Simulation summary

Sn2TeSe2S4 (#5) was studied in r²SCAN+D3(BJ), where its unit cell volume equals 447.7 Å³ and its number of formula units Z equals 2.
Ba2SrCaO4 (P2/m) was studied in PET-MAD-S 1.6+D3(BJ) (machine-learned potential), where its unit cell volume equals 144.5 Å³, its number of formula units Z equals 1 and its volume per atom equals 18.06 Å³.
MnCo2Sn (#225) was studied in PET-OMat-S (machine-learned potential), where its unit cell volume equals 214.7 Å³ and its number of atoms in the cell equals 16.
MgAl2O4 spinel (#227) was studied in MS-B86bl, where its unit cell volume (56 atoms) equals 542.1 Å³.